Simulation summary

formula & symmetry & method & remark & result \\
\hline
AmMn$_{2}$BaO$_{5}$ & P4/mmm, #123 & r2SCAN+U & - & unit cell volume (Z = 1) 121.0 Å³ \\
Al$_{4}$PdSi & P4/mmm, #123 & PET-OMat-S (machine-learned potential) & - & unit cell volume 106.4 Å³; number of atoms in the cell 6 \\
Al4CN2O & I-42m & MACE-MPA-0 (machine-learned potential) & - & unit cell volume 176.9 Å³; number of atoms in the cell 16 \\
aluminum diboride & P6/mmm, #191 & PBEsol & - & unit cell volume (Z = 1) 25.42 Å³ \\
RbAuSe & Cmcm & vdW-DF-C09 & doubtful: it relaxed to a cell whose proportions differ from the given one's by over 8% & unit cell volume (12 atoms) 352.5 Å³; volume per atom 29.37 Å³ \\
HgLuYO$_{2}$ & I4mm, #107 & PBEsol & - & unit cell volume 175.0 Å³; number of atoms in the cell 10; volume per atom 17.50 Å³ \\
AuCuBa$_{2}$ & P6$_{3}$/mmc, #194 & HSE06 & - & unit cell volume (Z = 2) 313.6 Å³ \\
Cu$_{6}$AsPO$_{8}$ & P23, #195 & vdW-DF & - & unit cell volume (Z = 1) 194.9 Å³; volume per atom 12.18 Å³ \\
Mg$_{3}$Y$_{2}$Mn & P4/mmm, no. 123 & r²SCAN & doubtful: it relaxed to a cell whose proportions differ from the given one's by over 8% & unit cell volume 148.2 Å³; number of formula units Z 1 \\
NbRh & Pmma & PET-OMAD-S (machine-learned potential) & - & unit cell volume (Z = 6) 184.1 Å³; volume per atom 15.34 Å³ \\
Pt2Si & I4/mmm & r2SCAN+rVV10 & - & unit cell volume 91.80 Å³; number of atoms in the cell 6 \\
Ni$_{2}$CaB$_{2}$O$_{6}$ & I$\bar{4}$2m, #121 & PBE+U & - & unit cell volume 533.3 Å³; number of formula units Z 4 \\
ZnMg$_{3}$O$_{4}$ & Cmmm, #65 & PET-OMat-S+D3(BJ) (machine-learned potential) & - & unit cell volume 151.9 Å³; number of formula units Z 2 \\
NbLa$_{2}$Ba$_{2}$As$_{5}$ & P2$_{1}$/m, #11 & r²SCAN & - & unit cell volume (80 atoms) 2514 Å³; volume per atom 31.43 Å³ \\
rhombohedral bismuth iodide & R$\bar{3}$, #148 & PET-OMat-S+D3(BJ) (machine-learned potential) & - & unit cell volume (hexagonal axes, 24 atoms) 1011 Å³ \\
Al$_{5}$CoHoEr & R3m, #160 & PBE & - & unit cell volume (hexagonal axes) 1338 Å³; number of atoms in the cell 72; volume per atom 18.58 Å³ \\
In$_{4}$Mg$_{3}$N$_{6}$ & P$\bar{3}$m1, #164 & r²SCAN & - & unit cell volume (Z = 1) 181.0 Å³ \\
Nb$_{3}$P$_{2}$ & P4/m, #83 & r²SCAN & - & unit cell volume (Z = 4) 318.2 Å³ \\
GeSe2 & P21/c & r2SCAN+rVV10 & - & unit cell volume 331.1 Å³; number of atoms in the cell 12 \\
Bi$_{3}$Rh$_{4}$Nb$_{4}$Sb & P$\bar{4}$3m, #215 & r²SCAN & - & unit cell volume 248.1 Å³; number of formula units Z 1 \\
InCoIrTi & F$\bar{4}$3m, #216 & PBEsol & - & unit cell volume (16 atoms) 235.1 Å³ \\
HfTaSe4 & C2/m & LDA & - & unit cell volume (12 atoms) 263.7 Å³ \\
CsCuAlF6 & Pnma & r²SCAN & - & unit cell volume (Z = 4) 508.0 Å³ \\
Pd2AgSn2 & P3m1 & SevenNet-l3i5 (machine-learned potential) & - & unit cell volume 100.4 Å³; number of formula units Z 1 \\